Calculated properties

HSE06+SOC predicts that positive charge carriers (holes) in C4H6ClLiN2 (Pca2_1, no. 29) has a highest power factor over relaxation time (300 K) of 14 ×10¹⁰ W/(m K² s), a highest power factor over relaxation time (600 K) of 17 ×10¹⁰ W/(m K² s) and a highest power factor over relaxation time (900 K) of 16 ×10¹⁰ W/(m K² s).

r²SCAN+SOC gives electrons in PdPtS2 (Pmmm) (remark: The undoped crystal's own electrons and holes change the coefficient by 10 μV/K or more up to 10¹⁹ per cm³ at 300 K, up to 10²⁰ at 600 K and up to 10²⁰ at 900 K, and the second set's often at heavier doping and lower temperature too. Those values, of which some even have their sign reversed, hang on the gap, and on giving electrons and holes the same relaxation time. r2SCAN usually makes a gap too narrow. HSE06 gives these bands a gap of 0.96 eV) a highest power factor over relaxation time (with a coefficient of at least 100 microvolt per K, 300 K) of 6.6 ×10¹⁰ W/(m K² s).

r²SCAN+SOC predicts that electrons in the conduction band of AlCu2InTe4 (I-4, no. 82) (remark: The undoped crystal's own electrons and holes change the coefficient by 10 μV/K or more up to 10¹⁸ per cm³ at 900 K, and the second set's often at heavier doping and lower temperature too. Those values hang on the gap, and on giving electrons and holes the same relaxation time. r2SCAN usually makes a gap too narrow. HSE06 gives these bands a gap of 1.34 eV) has a highest power factor over relaxation time (with a coefficient of at least 100 microvolt per K, 300 K) of 6.2 ×10¹⁰ W/(m K² s).

r²SCAN+SOC predicts that electrons in Ag2GeF6 (P21/c) has a highest power factor over relaxation time (300 K) of 2.9 ×10¹⁰ W/(m K² s), a highest power factor over relaxation time (600 K) of 8.2 ×10¹⁰ W/(m K² s) and a highest power factor over relaxation time (900 K) of 15 ×10¹⁰ W/(m K² s).